DFT results

Q: What does r2SCAN+rVV10 give for RuCs3O3 [Cmcm]?
A: The mh* along b is 20 m0 and the hole eff. mass (c direction) is 23 m0.